DFT results

[r2SCAN+U] MnInGaF6 [P312, #149]: 1D u_rms(Mn) at 298 K = 0.146 angstrom, 1D u_rms(In) at 298 K = 0.187 angstrom, 1D u_rms(Ga) at 298 K = 0.137 angstrom, 1D u_rms(F) at 298 K = 0.174 angstrom
[r2SCAN+rVV10] nickel thiocyanate [C2/m, #12]: 1D u_rms(Ni) at 298 K = 0.107 angstrom, 1D u_rms(C) at 298 K = 0.109 angstrom, 1D u_rms(N) at 298 K = 0.119 angstrom, 1D u_rms(S) at 298 K = 0.110 angstrom
[r2SCAN+U] Nd3FeO6 [Cmc21, #36]: 1D u_rms(Nd) at 298 K = 0.068 angstrom, 1D u_rms(Fe) at 298 K = 0.071 angstrom, 1D u_rms(O) at 298 K = 0.082 angstrom
[r2SCAN+U] double perovskite La2NiPtO6: 1D u_rms(La) at 298 K = 0.074 angstrom, 1D u_rms(Ni) at 298 K = 0.067 angstrom, 1D u_rms(Pt) at 298 K = 0.054 angstrom, 1D u_rms(O) at 298 K = 0.085 angstrom
[DFT (r2SCAN)] LiSiB6 [Cmce, #64]: 1D u_rms(Li) at 298 K = 0.137 angstrom, 1D u_rms(Si) at 298 K = 0.053 angstrom, 1D u_rms(B) at 298 K = 0.060 angstrom
[DFT (r2SCAN)] Nb4V2Si5 [Ibam, #72]: 1D u_rms(Nb) at 298 K = 0.057 angstrom, 1D u_rms(V) at 298 K = 0.058 angstrom, 1D u_rms(Si) at 298 K = 0.065 angstrom
[r2SCAN+rVV10] SrCaSb [I4/mmm, #139]: 1D u_rms(Sr) at 298 K = 0.110 angstrom, 1D u_rms(Ca) at 298 K = 0.108 angstrom, 1D u_rms(Sb) at 298 K = 0.098 angstrom
[r2SCAN+rVV10] defect chalcopyrite zinc aluminum telluride: 1D u_rms(Zn) at 298 K = 0.123 angstrom, 1D u_rms(Al) at 298 K = 0.110 angstrom, 1D u_rms(Te) at 298 K = 0.108 angstrom
[DFT (r2SCAN)] lead zirconate [P21/c, #14]: 1D u_rms(Pb) at 298 K = 0.098 angstrom, 1D u_rms(Zr) at 298 K = 0.074 angstrom, 1D u_rms(O) at 298 K = 0.099 angstrom
[DFT (r2SCAN)] bcc iron: 1D u_rms(Fe) at 298 K = 0.071 angstrom
[DFT (r2SCAN)] aluminum iodate [P63, #173]: 1D u_rms(Al) at 298 K = 0.084 angstrom, 1D u_rms(I) at 298 K = 0.086 angstrom, 1D u_rms(O) at 298 K = 0.109 angstrom
[r2SCAN+rVV10] B2 rubidium chloride: 1D u_rms(Rb) at 298 K = 0.144 angstrom, 1D u_rms(Cl) at 298 K = 0.138 angstrom
[DFT (r2SCAN)] Zr3Zn3N [Fd-3m, #227]: 1D u_rms(Zr) at 298 K = 0.066 angstrom, 1D u_rms(Zn) at 298 K = 0.079 angstrom, 1D u_rms(N) at 298 K = 0.069 angstrom
[r2SCAN+rVV10] C4H14F2N2O10P2U2 [P-1, #2]: 1D u_rms(F) at 298 K = 0.144 angstrom
[r2SCAN+U] MgNi2O4 [I41/amd, #141]: 1D u_rms(Mg) at 298 K = 0.072 angstrom, 1D u_rms(Ni) at 298 K = 0.059 angstrom, 1D u_rms(O) at 298 K = 0.073 angstrom
[r2SCAN+U] AgNiGaF6 [P-31c]: 1D u_rms(Ag) at 298 K = 0.125 angstrom, 1D u_rms(Ni) at 298 K = 0.106 angstrom, 1D u_rms(Ga) at 298 K = 0.104 angstrom, 1D u_rms(F) at 298 K = 0.131 angstrom
[r2SCAN+rVV10] Hg3AsSe4I [P63mc, #186]: 1D u_rms(Hg) at 298 K = 0.178 angstrom, 1D u_rms(As) at 298 K = 0.131 angstrom, 1D u_rms(Se) at 298 K = 0.137 angstrom, 1D u_rms(I) at 298 K = 0.143 angstrom
[DFT (r2SCAN)] CaIr2O6 [Pnma, #62]: 1D u_rms(Ca) at 298 K = 0.075 angstrom, 1D u_rms(Ir) at 298 K = 0.052 angstrom, 1D u_rms(O) at 298 K = 0.075 angstrom
[r2SCAN+U] MgFeV(P2O7)2 [P1, #1]: 1D u_rms(Mg) at 298 K = 0.091 angstrom, 1D u_rms(Fe) at 298 K = 0.076 angstrom, 1D u_rms(V) at 298 K = 0.071 angstrom, 1D u_rms(P) at 298 K = 0.074 angstrom, 1D u_rms(O) at 298 K = 0.098 angstrom
[DFT (r2SCAN)] Tb3Au3Sb4 [I-43d, #220]: 1D u_rms(Tb) at 298 K = 0.093 angstrom, 1D u_rms(Au) at 298 K = 0.095 angstrom, 1D u_rms(Sb) at 298 K = 0.084 angstrom